tetragonal Al3Cu4W (No. 123) was studied in PET-OMat-S (machine-learned potential), where its formation energy per atom equals -0.1 eV/atom.
Within HSE, a (001) slab of orthorhombic Zn2Fe (No. 63) (8.4 Å slab) is found to have a total magnetic moment per atom of 1.0 μB per atom.
Within r2SCAN+rVV10, C26H24CoN2O12 (P-1) is found to have a C11 of 23.5 GPa, a C12 of 11.5 GPa, a C13 of 15.3 GPa, a C22 of 44.4 GPa, a C23 of 26.7 GPa and a C33 of 57.8 GPa.
Within r²SCAN, hexagonal Pd2IrMg3Y3 (No. 189) is found to have a width of the hyperbolic frequency range of 0.00 eV and a mean imaginary part of the interband dielectric function from 800 to 2500 nm of 39.
A (01-14) slab of trigonal MgAs2Cl2 (No. 164) was studied in r2SCAN+rVV10 (remark: may be polar), where its surface energy σ equals 0.5 J m⁻².
Within r²SCAN, hexagonal CuPt6Pd2 (No. 187) is found to have an atomic volume of 15 A^3/atom.
monoclinic CrAgTe4 (No. 10) was studied in r2SCAN+rVV10, where its first-neighbor distance r(Cr–Te) equals 2.71 Å and its first-neighbor distance r(Ag–Te) equals 2.72 Å.
Within r²SCAN, Ti3HgC2 (P63/mmc) is found to have a modulus of rigidity (G) of 99.6 GPa and a Young's modulus of 248 GPa.
monoclinic Pd4Ca3Ba2 (No. 14) was studied in r²SCAN, where its atomic volume equals 27 A^3/atom.
Within r2SCANh, tetragonal CuPt4Pd9Cr8Mg2 (No. 123) is found to have a density of 10.71 g cm⁻³ and a decomposition energy ΔE_d (compound minus competing phases) of 4 meV per atom.
Within r²SCAN, orthorhombic MnMo2V3 (No. 65) is found to have an EFG tensor eigenvalue V_zz for Mn of -0.99 ×10²¹ V/m², a manganese electric field gradient (EFG) asymmetry parameter of 0.00, a size of the Mn NMR quadrupolar coupling C_Q of 7.89 MHz and a highest nuclear quadrupole resonance frequency of manganese of 2.37 MHz.
tetragonal RhMn3 (No. 139) was studied in r²SCAN, where its Im ε_inter at ħω = 3 eV equals 19 and its Im ε_inter at ħω = 5 eV equals 7.7.